Computed values

rev-vdW-DF2 run on CsAs4O6F (P1, No. 1) finished: unit-cell volume (12 atoms) = 226.2 Å³
r2SCAN+rVV10 run on Ge2WSe7 (P2) finished: unit-cell volume = 2128 Å³, number of atoms in the cell = 80
DFT (r2SCAN) run on Li2Mn2O5 (P-1, No. 2) finished: unit-cell volume (18 atoms) = 162.4 Å³
DFT (r2SCAN) run on SrAl12O19 (P63mc) finished: unit-cell volume = 591.4 Å³, number of formula units Z = 2